- YPd2Au4 (space group I4/mmm): DFT-r2SCAN incompressibility 142 GPa
- Ti4MoIr3 (space group I4/mmm): DFT-PBEsol incompressibility 237 GPa